compound & space group & case & functional & remark & r2SCAN energy of NH$_3$ fragments coadsorbed on neighboring sites [eV] \\
\hline
(100) Sc$_4$AsS$_3$ surface & I4/mmm & - & r2SCAN & on (100), next to Sc & 0.12 \\
Na15Ge4 & I-43d & (110) surface & r2SCAN & on the first side of (110), N next to Na, H to Ge & -0.66 \\